Computed values

Ag2CdSnSe3S [#6] / DFT (PBEsol) / unit cell volume 210.9 Å³ / number of formula units Z 1 / volume per atom 26.37 Å³
Nb7Ni [#166] / DFT (PBEsol) / unit cell volume (hexagonal axes) 800.0 Å³ / number of atoms in the cell 48
AlB3P4 [#215] / DFT (PBE) / unit cell volume (Z = 1) 111.5 Å³
In8NAs4Sb3 [#160] / r2SCAN meta-GGA / unit cell volume (hexagonal axes, 48 atoms) 1404 Å³ / volume per atom 29.24 Å³
Ba3Cd3SbAs2H3 [#146] / HSE06 hybrid DFT / unit cell volume (hexagonal axes, Z = 3) 872.7 Å³ / volume per atom 24.24 Å³
Sr2EuTl3 [P4/mmm] / r2SCAN meta-GGA / unit cell volume 196.1 Å³ / number of formula units Z 1
aluminium monoxycarbide [#187] / DFT (PBEsol) / unit cell volume 42.00 Å³ / number of formula units Z 1
FeCuB2 [#44] / HISS (remark: doubtful: a missing or small moment may come from starting with too little spin, or none) / unit cell volume 70.46 Å³ / number of atoms in the cell 8 / volume per atom 8.808 Å³
Hg8Se3STe4 [#5] / optPBE-vdW / unit cell volume 1079 Å³ / number of formula units Z 2
Mg2Ti3O8 [#186] / r²SCANh / unit cell volume 281.1 Å³ / number of atoms in the cell 26 / volume per atom 10.81 Å³
NaNiF4 [#140] / r²SCAN+U / unit cell volume 278.9 Å³ / number of formula units Z 4
Rb3AuBr2 [Immm] / vdW-DF2 / unit cell volume 520.0 Å³ / number of atoms in the cell 12